We ran r²SCAN on VPSe (No. 71) and found that its density of states within about 0.2 eV of the Fermi level is 0.389 states/eV per atom, its spin polarisation near the Fermi level is 53.61 % and its largest spin moment on one atom is 0.914 μB.

When W3In (No. 223) is calculated with PBEsol+SOC, the density of states within about 0.2 eV of the Fermi level is 0.464 states/eV per atom.

We ran PBEsol+SOC on FeNi2Te4 (No. 12) (biaxially strained by +3% in the (001) plane, cell otherwise fixed) and found that its density of states within about 0.2 eV of the Fermi level is 0.937 states/eV per atom, its largest spin moment on one atom is 2.097 μB and its largest orbital moment on one atom, in size is 0.151 μB.

We ran r²SCAN on NiRh3Co4 (No. 99) (-2.25% strain along [110], no Poisson relaxation) and found that its density of states within about 0.2 eV of the Fermi level is 1.063 states/eV per atom, its spin polarisation near the Fermi level is -31.44 % and its largest spin moment on one atom is 1.963 μB.